Compound  Space group  Method  Superconducting critical temperature Tc at μ* = 0.10 [K]  Superconducting critical temperature Tc at μ* = 0.16 [K]
yttrium aluminum nitride (Y3AlN)  No. 221  DFT (r2SCAN)  0.00  0.00
fluorite protactinium(IV) oxide  -  PBEsol with spin–orbit coupling  0.57  0.00
WMo  Fd-3m  DFT (r2SCAN)  0.16  0.00
TaN  P-62m  DFT (r2SCAN)  0.00  0.00
intermetallic BaSn3  No. 194  PBEsol with spin–orbit coupling  1.8  0.74
Ca2Pd2Ge  Fdd2  DFT (r2SCAN)  0.00  0.00
titanium phosphide (Ti2P)  No. 189  DFT (r2SCAN)  8.5  4.2
Zr2N  P42/mnm  DFT (r2SCAN)  1.2  0.17
columbium (Nb)  No. 66  DFT (r2SCAN)  7.9  4.9
Zr5GeSb3  No. 193  PBEsol with spin–orbit coupling  0.48  0.00
CaCu5-type SrCu5  -  DFT (r2SCAN)  0.00  0.00
Ti6CN  No. 163  DFT (r2SCAN)  13  7.9